Computed values

r2SCAN run on ScMn3C (Pm-3m, no. 221) finished: atomic volume = 13 Å^3/atom